Simulation summary

NaTcF₅ (space group C2/c) | r²SCAN | calculated band gap: 1.90 eV
Cs₂Se₂Br (space group C2/m) | HSE | calculated band gap: 0.00 eV
Zr5Pb3S (space group P63/mcm) | r²SCAN | calculated band gap: 0.00 eV
Ra2Ba4Er3Pa3O18 (space group C2/m) | r²SCAN (remark: 4f levels left out) | calculated band gap: 3.83 eV
MgHfIrGa (space group F-43m) | HSE | calculated band gap: 1.51 eV
VOF₂ (space group P1) | HSE | calculated band gap: 2.72 eV
GeSi₉ (space group Imm2) | CAM-B3LYP | calculated band gap: 4.00 eV
In (space group Cmce) | r²SCAN | calculated band gap: 0.00 eV [experiment: In (I4/mmm): band gap 0 eV (a metal, no gap)]
Sc3HfCu2 (space group P4mm) | r²SCAN | calculated band gap: 0.00 eV
PtSe₁.₇₇₁S₀.₂₂₉ (space group P-3m1), random solid solution | HSE | calculated band gap: 0.18 eV
MnRu₂Bi (space group Fm-3m) | HISS | calculated band gap: 0.00 eV
Ti₁₂Al₃Sn (space group Pmmm) | r²SCAN | calculated band gap: 0.00 eV
Sc₂S₂Se (space group Immm), under +4.5% shear between [001] and [100] | DD-RSH-CAM | calculated band gap: 2.41 eV
Cd₂Hg₂ZnSe₅ (space group Cm), +0.75% (001) biaxial strain | LC-ωPBE | calculated band gap: 5.36 eV
MgScRhPt (space group F-43m) | HSE12s | calculated band gap: 0.00 eV
Ba2NiAl (space group R3m) | HISS | calculated band gap: 0.00 eV